Q: What does r²SCAN give for BaLa2O4 [C2/c]?
A: The electron effective mass is 0.59 m_e.

Task: estimate the BLYP result for 2H-WSe$_2$ (remark: it relaxed far from the starting structure).
Answer: calculated band gap 1.30 eV
In the lab, WSe2 (P63/mmc) shows a band gap of 1.21 eV (indirect, bulk).

Q: What does r²SCAN give for Ag$_3$O$_4$ [P2$_1$/c]?
A: The plasma frequency is 1.78 eV, the rms Fermi velocity is 2.10 ×10⁵ m/s, the resistivity times mean free path is 35.5 ×10⁻¹⁶ Ω m², the lowest plasma frequency is 1.50 eV, the highest plasma frequency is 2.01 eV and the resistivity times mean free path along best axis is 29.8 ×10⁻¹⁶ Ω m².

Q: What does HSE06 give for BaSi$_3$O$_7$ [P2$_1$]?
A: The volume is 15.3 Å³/atom.

Q: What does r2SCAN on a learned potential's paths give for O migration by the vacancy mechanism in Ba7SrTi8O24 [I4mm] (charge: -2, path: the easiest that leads in all three directions)?
A: The migration barrier in all three directions is 0.72 eV.

Q: What does rev-vdW-DF2 give for MoTeSe [Pnma]?
A: The magnetic moment is 0.00 μB/atom.

Task: estimate the r²SCAN result for BaPtP [P2$_1$3].
Answer: superconducting temperature at other mu star (0.10) 0.15 K and superconducting temperature at other mu star (0.16) 0.00 K

Task: estimate the r²SCAN result for Ca$_2$Au$_4$ZnAl$_3$ [P-4m2].
Answer: mean Bader basin volume (Ca) 14.4 Å³, mean Bader basin volume (Au) 32.3 Å³, mean Bader basin volume (Zn) 15.6 Å³ and mean Bader basin volume (Al) 9.3 Å³

Task: estimate the r²SCAN result for BaSc$_2$S$_4$ [Cmcm].
Answer: quadrupole coupling size (Sc) 16.5 MHz and highest NQR line (Sc) 3.47 MHz

Task: estimate the PBEsol result for AgF$_2$H [R-3m].
Answer: static dielectric constant 7.2

Task: estimate the r²SCAN result for Hf$_3$NiRhAuAl$_3$ [P-6].
Answer: field gradient Vzz (Ni) 2.47 ×10²¹ V/m² and field gradient's asymmetry (Ni) 0.00

Task: estimate the r²SCAN result for U2NpZrN4 [P2/m].
Answer: electrons per atom (filled shells, Np 5f) 3.9, band centre from the Fermi level (filled shells, Np 5f) -1.02 eV, electrons per atom (filled shells, Zr 4d) 2.3, band centre from the Fermi level (filled shells, Zr 4d) -3.23 eV, electrons per atom (filled shells, N 2p) 3.8 and band centre from the Fermi level (filled shells, N 2p) -4.10 eV